DFT results

formula	symmetry	method	remark	result	lab value
RbTlNpF6	P-31c, #163	DFT-r2SCAN	-	energy above the convex hull 60 meV atom⁻¹; cohesion energy 4.69 eV/atom; calculated density 5.63 g/cm³; E_form (SOC) -3.286 eV/atom	-
AcI2Cl	Cmcm	r²SCAN+rVV10	-	energy above the convex hull 41 meV atom⁻¹; cohesion energy 4.19 eV/atom; calculated density 5.51 g/cm³; E_form (SOC) -2.160 eV/atom	-
TiH2Br3	P63/mmc, #194	r²SCAN+U+rVV10	-	energy above the convex hull 26 meV atom⁻¹; calculated density 3.30 g/cm³	-
PbIn2UCl8	P2/m, #10	r²SCAN+rVV10	-	energy above the convex hull 96 meV atom⁻¹; cohesion energy 3.63 eV/atom; calculated density 4.27 g/cm³; E_form (SOC) -1.526 eV/atom	-
KBCl4	P21/m, #11	r²SCAN+rVV10	-	energy above the convex hull 12 meV atom⁻¹; cohesion energy 3.66 eV/atom; calculated density 2.01 g/cm³	-
Mg3Al2Si3O12	Ia-3d, #230	DFT-r2SCAN	-	energy above the convex hull 17 meV atom⁻¹; cohesion energy 6.13 eV/atom; calculated density 3.57 g/cm³	density = 3.56 g/cm³ (garnet, 298 K)
CsErGeTe3	P21/m, #11	r²SCAN+rVV10	4f levels left out	energy above the convex hull 6 meV atom⁻¹; calculated density 5.55 g/cm³; E_form (SOC) -1.099 eV/atom	-
CsNaCoBr4	P21/m	r²SCAN+U+rVV10	-	energy above the convex hull 36 meV atom⁻¹; calculated density 3.90 g/cm³	-
Mg4CdSe5	P3m1	r²SCAN+rVV10	-	energy above the convex hull 17 meV atom⁻¹; cohesion energy 3.52 eV/atom; calculated density 3.78 g/cm³	-
RbAg2Br2Cl	P21/m, #11	r²SCAN+rVV10	-	energy above the convex hull 47 meV atom⁻¹; cohesion energy 2.91 eV/atom; calculated density 4.76 g/cm³	-
C12H8CuN10	P21/c, #14	r²SCAN+rVV10	-	energy above the convex hull 310 meV atom⁻¹; cohesion energy 5.11 eV/atom; calculated density 1.74 g/cm³	-
K3PbMn2F9	P-3m1, #164	r²SCAN+U	-	energy above the convex hull 46 meV atom⁻¹; calculated density 3.96 g/cm³; E_form (SOC) -2.864 eV/atom	-
Y9AlGe3S21	R3, #146	DFT-r2SCAN	-	energy above the convex hull 0.0 meV atom⁻¹; cohesion energy 5.16 eV/atom; calculated density 3.92 g/cm³	-
SmMoO4	C2/c, #15	r²SCAN+U	4f levels left out	energy above the convex hull 0.0 meV atom⁻¹; calculated density 6.72 g/cm³; M_tot (excl. 4f) 0.00 μB per formula unit	-
C2H15MgNO11S	P-1, #2	r²SCAN+rVV10	-	energy above the convex hull 35 meV atom⁻¹; cohesion energy 4.11 eV/atom; calculated density 1.87 g/cm³	-
IrSi3P3	P1, #1	DFT-r2SCAN	-	energy above the convex hull 114 meV atom⁻¹; cohesion energy 4.89 eV/atom; calculated density 5.25 g/cm³; E_form (SOC) -0.414 eV/atom	-
C21H16ClNO	P-1, #2	r²SCAN+rVV10	-	energy above the convex hull 223 meV atom⁻¹; cohesion energy 5.25 eV/atom; calculated density 1.40 g/cm³	-
TlCuHgCl5	C2/c, #15	r²SCAN+U+rVV10	-	energy above the convex hull 77 meV atom⁻¹; calculated density 5.06 g/cm³; E_form (SOC) -0.775 eV/atom	-
C11H15N3O2	C2/c, #15	r²SCAN+rVV10	-	energy above the convex hull 205 meV atom⁻¹; cohesion energy 4.68 eV/atom; calculated density 1.41 g/cm³	-
PtBr	R-3m	r²SCAN+rVV10	-	energy above the convex hull 0.0 meV atom⁻¹; cohesion energy 4.04 eV/atom; calculated density 10.37 g/cm³; E_form (SOC) -0.207 eV/atom	-
AuGaSe2	I-42m, #121	r²SCAN+rVV10	-	energy above the convex hull 84 meV atom⁻¹; cohesion energy 3.43 eV/atom; calculated density 6.82 g/cm³; E_form (SOC) -0.363 eV/atom	-
BaNb2O6	Pbam, #55	DFT-r2SCAN	-	energy above the convex hull 0.0 meV atom⁻¹; cohesion energy 6.67 eV/atom; calculated density 5.57 g/cm³	BaNb2O6 (phase not stated): density = 5.44 g/cm³
NiAsO2	P1	r²SCAN+U	-	energy above the convex hull 273 meV atom⁻¹; calculated density 5.13 g/cm³	-
CrF3·3H2O	R3m, #160	r²SCAN+U+rVV10	-	energy above the convex hull 0.0 meV atom⁻¹; calculated density 2.40 g/cm³	CrF3(H2O)3 (hexagonal, R-3m): density = 2.2 g/cm³
Ca3BiP	Pm-3m, #221	r²SCAN+rVV10	-	energy above the convex hull 81 meV atom⁻¹; cohesion energy 3.69 eV/atom; calculated density 3.83 g/cm³; E_form (SOC) -1.126 eV/atom	-
Rb2KInCl6	P21/c, #14	r²SCAN+rVV10	-	energy above the convex hull 14 meV atom⁻¹; cohesion energy 3.33 eV/atom; calculated density 2.93 g/cm³	-
AgAlTeSe	I212121, #24	r²SCAN+rVV10	-	energy above the convex hull 27 meV atom⁻¹; cohesion energy 3.57 eV/atom; calculated density 5.22 g/cm³; E_form (SOC) -0.534 eV/atom	-
CuGaTeS	Cc	DFT-r2SCAN	-	energy above the convex hull 40 meV atom⁻¹; cohesion energy 3.48 eV/atom; calculated density 5.38 g/cm³; E_form (SOC) -0.484 eV/atom	-
La4Ga6O15	Ima2, #46	DFT-r2SCAN	-	energy above the convex hull 12 meV atom⁻¹; cohesion energy 5.79 eV/atom; calculated density 5.94 g/cm³	-
PuNBr	P4/nmm	r²SCAN+rVV10	-	energy above the convex hull 0.0 meV atom⁻¹; cohesion energy 5.09 eV/atom; calculated density 9.33 g/cm³; E_form (SOC) -1.793 eV/atom	-
HgGeI4	C2/m, #12	r²SCAN+rVV10	-	energy above the convex hull 26 meV atom⁻¹; cohesion energy 2.06 eV/atom; calculated density 6.04 g/cm³; E_form (SOC) -0.282 eV/atom	-
C15H19AuClN3O	P-1, #2	r²SCAN+rVV10	-	energy above the convex hull 184 meV atom⁻¹; cohesion energy 4.69 eV/atom; calculated density 2.22 g/cm³; E_form (SOC) -0.132 eV/atom	-